Computed values

Calculations on MgScGa in F-43m with N12-SX (remark: doubtful: the gap is so narrow that the bands may be crossed or inverted) yield a calculated Eg (direct) of 0.391 eV.
Calculations on Sn3O4 (tritin tetroxide) in P21/c (+2% uniaxial strain along [001], other dimensions held) with HSE12s yield a calculated Eg (direct) of 2.623 eV.